Calculated properties

Q: What does DFT-r2SCAN give for calcium silver indium fluoride (CaAgInF₆) in P4₂nm?
A: The mean net atomic charge of Ag from Bader analysis is 0.80 e, the mean net atomic charge of Ca from Bader analysis is 1.70 e, the mean net atomic charge of In from Bader analysis is 2.20 e and the mean net atomic charge of F from Bader analysis is -0.78 e.

Q: What does r2SCAN+U give for Mn₂Cm₃Sb₃O₁₄ in R-3m?
A: The number of 3d electrons per manganese atom in filled states is 5.1, the barycentre of the filled part of the Mn 3d band referenced to the valence band edge Ev is -2.79 eV, the Cm 6d orbital occupancy per atom is 1.1, the occupied Cm 6d band center relative to the VBM is -4.22 eV, the Cm 5f orbital occupancy per atom is 7.1 and the occupied Cm 5f band center relative to the VBM is -1.80 eV.